Simulation summary

r2SCAN gives ErMoB3 (P21/m) a volume-normalized absorption cross section of a small nanosphere in water (400–700 nm) of 15 μm²/μm³ and a volume-normalized absorption cross section of a small nanosphere in water (700–1350 nm) of 5.6 μm²/μm³.
r2SCAN gives CaSc2Au4Al intermetallic (R-3m) a volume-normalized absorption cross section of a small nanosphere in water (400–700 nm) of 22 μm²/μm³ and a volume-normalized absorption cross section of a small nanosphere in water (700–1350 nm) of 4.6 μm²/μm³.
r2SCAN predicts that Ca2AlGe (calcium aluminum germanide) (Amm2) has a volume-normalized absorption cross section of a small nanosphere in water (400–700 nm) of 17 μm²/μm³ and a volume-normalized absorption cross section of a small nanosphere in water (700–1350 nm) of 5.0 μm²/μm³.
r2SCAN predicts that VAgAl intermetallic (P4/nmm) has a volume-normalized absorption cross section of a small nanosphere in water (400–700 nm) of 12 μm²/μm³ and a volume-normalized absorption cross section of a small nanosphere in water (700–1350 nm) of 5.1 μm²/μm³.
r2SCAN predicts that Ti2AsN (R3m) has a volume-normalized absorption cross section of a small nanosphere in water (400–700 nm) of 14 μm²/μm³ and a volume-normalized absorption cross section of a small nanosphere in water (700–1350 nm) of 4.8 μm²/μm³.
r2SCAN predicts that Rh5Si3 (Pbam) has a volume-normalized absorption cross section of a small nanosphere in water (400–700 nm) of 14 μm²/μm³ and a volume-normalized absorption cross section of a small nanosphere in water (700–1350 nm) of 4.5 μm²/μm³.
r2SCAN gives Ca3Mg2Ag3 intermetallic (P6_3/mcm) a volume-normalized absorption cross section of a small nanosphere in water (400–700 nm) of 32 μm²/μm³ and a volume-normalized absorption cross section of a small nanosphere in water (700–1350 nm) of 4.3 μm²/μm³.
r2SCAN+rVV10 gives Tm5Sb3 (thulium antimonide) (Pnma) a volume-normalized absorption cross section of a small nanosphere in water (400–700 nm) of 16 μm²/μm³ and a volume-normalized absorption cross section of a small nanosphere in water (700–1350 nm) of 7.6 μm²/μm³.
r2SCAN predicts that MgHf2Zr intermetallic (P4/mmm) has a volume-normalized absorption cross section of a small nanosphere in water (400–700 nm) of 16 μm²/μm³ and a volume-normalized absorption cross section of a small nanosphere in water (700–1350 nm) of 4.1 μm²/μm³.
r2SCAN predicts that La3Ru2Sn2 intermetallic (Immm) has a volume-normalized absorption cross section of a small nanosphere in water (400–700 nm) of 15 μm²/μm³ and a volume-normalized absorption cross section of a small nanosphere in water (700–1350 nm) of 6.3 μm²/μm³.
r2SCAN predicts that La4CO3 (Cmmm) has a volume-normalized absorption cross section of a small nanosphere in water (400–700 nm) of 27 μm²/μm³ and a volume-normalized absorption cross section of a small nanosphere in water (700–1350 nm) of 25 μm²/μm³.
r2SCAN gives Zr2Mn intermetallic (P-3m1) a volume-normalized absorption cross section of a small nanosphere in water (400–700 nm) of 14 μm²/μm³ and a volume-normalized absorption cross section of a small nanosphere in water (700–1350 nm) of 4.0 μm²/μm³.
r2SCAN predicts that Ta5Nb4Pd2 intermetallic (C2/m) has a volume-normalized absorption cross section of a small nanosphere in water (400–700 nm) of 13 μm²/μm³ and a volume-normalized absorption cross section of a small nanosphere in water (700–1350 nm) of 3.3 μm²/μm³.
r2SCAN gives Y2Ru5Al9 intermetallic (I4/mmm) a volume-normalized absorption cross section of a small nanosphere in water (400–700 nm) of 13 μm²/μm³ and a volume-normalized absorption cross section of a small nanosphere in water (700–1350 nm) of 3.8 μm²/μm³.
r2SCAN gives AuSnIrS3 (gold tin iridium sulfide) (Cmcm) a volume-normalized absorption cross section of a small nanosphere in water (400–700 nm) of 10 μm²/μm³ and a volume-normalized absorption cross section of a small nanosphere in water (700–1350 nm) of 3.7 μm²/μm³.
r2SCAN+rVV10 predicts that Ba5La3S8 (barium lanthanum sulfide) (R-3m) has a volume-normalized absorption cross section of a small nanosphere in water (400–700 nm) of 5.0 μm²/μm³ and a volume-normalized absorption cross section of a small nanosphere in water (700–1350 nm) of 32 μm²/μm³.
r2SCAN+U gives Np2AmO6 (neptunium americium oxide) (P-3m1) a volume-normalized absorption cross section of a small nanosphere in water (400–700 nm) of 7.0 μm²/μm³ and a volume-normalized absorption cross section of a small nanosphere in water (700–1350 nm) of 4.6 μm²/μm³.
r2SCAN+rVV10 predicts that HfBi4 intermetallic (P4/mcc) has a volume-normalized absorption cross section of a small nanosphere in water (400–700 nm) of 12 μm²/μm³ and a volume-normalized absorption cross section of a small nanosphere in water (700–1350 nm) of 4.3 μm²/μm³.
r2SCAN gives CeAm2N3 (cerium americium nitride) (Immm) a volume-normalized absorption cross section of a small nanosphere in water (400–700 nm) of 12 μm²/μm³ and a volume-normalized absorption cross section of a small nanosphere in water (700–1350 nm) of 12 μm²/μm³.
r2SCAN predicts that SrAu2Zn9 intermetallic (I4_1/amd) has a volume-normalized absorption cross section of a small nanosphere in water (400–700 nm) of 12 μm²/μm³ and a volume-normalized absorption cross section of a small nanosphere in water (700–1350 nm) of 3.4 μm²/μm³.
r2SCAN predicts that Nb4SnC2P (P-6m2) has a volume-normalized absorption cross section of a small nanosphere in water (400–700 nm) of 13 μm²/μm³ and a volume-normalized absorption cross section of a small nanosphere in water (700–1350 nm) of 5.9 μm²/μm³.
r2SCAN predicts that CaRh2Zn4 intermetallic (P4_2/mnm) has a volume-normalized absorption cross section of a small nanosphere in water (400–700 nm) of 20 μm²/μm³ and a volume-normalized absorption cross section of a small nanosphere in water (700–1350 nm) of 5.0 μm²/μm³.
r2SCAN gives YAg2Zn10 (Fmmm) a volume-normalized absorption cross section of a small nanosphere in water (400–700 nm) of 14 μm²/μm³ and a volume-normalized absorption cross section of a small nanosphere in water (700–1350 nm) of 3.3 μm²/μm³.
r2SCAN predicts that LaCo3Ni2 intermetallic (P6/mmm) has a volume-normalized absorption cross section of a small nanosphere in water (400–700 nm) of 15 μm²/μm³ and a volume-normalized absorption cross section of a small nanosphere in water (700–1350 nm) of 4.7 μm²/μm³.
r2SCAN predicts that FeRhPt2 intermetallic (P4/mmm) has a volume-normalized absorption cross section of a small nanosphere in water (400–700 nm) of 10 μm²/μm³ and a volume-normalized absorption cross section of a small nanosphere in water (700–1350 nm) of 3.2 μm²/μm³.
r2SCAN predicts that Zr2Cu3Ga intermetallic (Fmmm) has a volume-normalized absorption cross section of a small nanosphere in water (400–700 nm) of 16 μm²/μm³ and a volume-normalized absorption cross section of a small nanosphere in water (700–1350 nm) of 5.5 μm²/μm³.
r2SCAN gives La4Ir2Ag5 intermetallic (P2/m) a volume-normalized absorption cross section of a small nanosphere in water (400–700 nm) of 20 μm²/μm³ and a volume-normalized absorption cross section of a small nanosphere in water (700–1350 nm) of 5.9 μm²/μm³.
r2SCAN gives Mg4PdZn intermetallic (I422) a volume-normalized absorption cross section of a small nanosphere in water (400–700 nm) of 15 μm²/μm³ and a volume-normalized absorption cross section of a small nanosphere in water (700–1350 nm) of 2.2 μm²/μm³.
r2SCAN gives zinc-blende SnGe a volume-normalized absorption cross section of a small nanosphere in water (400–700 nm) of 8.7 μm²/μm³ and a volume-normalized absorption cross section of a small nanosphere in water (700–1350 nm) of 2.2 μm²/μm³.
r2SCAN+rVV10 gives InPo (R3m) a volume-normalized absorption cross section of a small nanosphere in water (400–700 nm) of 5.5 μm²/μm³ and a volume-normalized absorption cross section of a small nanosphere in water (700–1350 nm) of 0.94 μm²/μm³.
r2SCAN gives Ba2PdAg3 intermetallic (Fmmm) a volume-normalized absorption cross section of a small nanosphere in water (400–700 nm) of 26 μm²/μm³ and a volume-normalized absorption cross section of a small nanosphere in water (700–1350 nm) of 7.7 μm²/μm³.
r2SCAN gives Y3Ru2Si4 (yttrium ruthenium silicide) (C2/m) a volume-normalized absorption cross section of a small nanosphere in water (400–700 nm) of 15 μm²/μm³ and a volume-normalized absorption cross section of a small nanosphere in water (700–1350 nm) of 6.6 μm²/μm³.